Computed values

1. K₂HgSnSe₄ (100) surface (I4̄2m): DFT-r2SCAN surface ionization potential 5.85 eV
2. NbMo₄Pt₂Al (P4̄m2): DFT-PBEsol lowest q = 0 optical phonon frequency ν_opt (minus sign if imaginary) 90.88 cm⁻¹